Calculated properties

Compound & Symmetry & Functional & Result \\
\hline
tetragonal Li$_{2}$GdYF$_{8}$ & I$\bar{4}$ & r2SCAN & magnetic moment on the gadolinium atom 6.87 μ_B \\
tetragonal ScMgCo & I4mm & r2SCAN & magnetic moment on the scandium atom -0.31 μ_B; magnetic moment on the magnesium atom -0.06 μ_B; magnetic moment on the cobalt atom 1.28 μ_B \\
TlNpVO6 & C2 & r2SCAN & magnetic moment on the neptunium atom 0.81 μ_B \\
rhombohedral BaAgAl$_{2}$ & R$\bar{3}$m & r2SCAN & magnetic moment on the barium atom 0.12 μ_B; magnetic moment on the aluminum atom 0.06 μ_B \\
tetragonal SrEuGe$_{2}$N$_{4}$ & I$\bar{4}$ & r2SCAN & magnetic moment on the europium atom 6.74 μ_B \\
B2 LaHg & - & r2SCAN & magnetic moment on the lanthanum atom 0.19 μ_B \\
Sr12Ga6Al & Im-3 & r2SCAN & magnetic moment on the strontium atom 0.05 μ_B; magnetic moment on the gallium atom 0.05 μ_B \\
monoclinic KNiPaTe$_{3}$ & P2$_{1}$/m & r2SCAN+rVV10 & magnetic moment on the nickel atom -0.25 μ_B; magnetic moment on the protactinium atom 0.33 μ_B \\
Ti5MnPt6 & Immm & r2SCAN & magnetic moment on the manganese atom 3.90 μ_B \\
monoclinic Ag$_{3}$NpBr$_{6}$Cl$_{2}$ & C2/m & r2SCAN+rVV10 & magnetic moment on the neptunium atom 2.96 μ_B; magnetic moment on the chlorine atom -0.04 μ_B \\
cubic Sc$_{3}$Sn & Pm$\bar{3}$m & r2SCAN & magnetic moment on the scandium atom 0.65 μ_B; magnetic moment on the tin atom -0.07 μ_B \\
ZrTi2GaC & P4/mmm & r2SCAN & magnetic moment on the zirconium atom 0.08 μ_B; magnetic moment on the titanium atom 0.26 μ_B; magnetic moment on the gallium atom -0.04 μ_B; magnetic moment on the carbon atom -0.04 μ_B \\
BaPu(PO4)2 & C2/m & r2SCAN & magnetic moment on the plutonium atom 3.53 μ_B \\
tetragonal U$_{2}$SnN$_{2}$ & I4/mmm & r2SCAN & magnetic moment on the uranium atom 1.36 μ_B; magnetic moment on the tin atom -0.19 μ_B; magnetic moment on the nitrogen atom -0.12 μ_B \\
HfCoRhSn & F-43m & r2SCAN & magnetic moment on the cobalt atom 1.65 μ_B; magnetic moment on the rhodium atom 0.41 μ_B; magnetic moment on the tin atom 0.04 μ_B \\
monoclinic CuSO$_{4}$·3H$_{2}$O & Cc & r2SCAN & magnetic moment on the copper atom 0.74 μ_B \\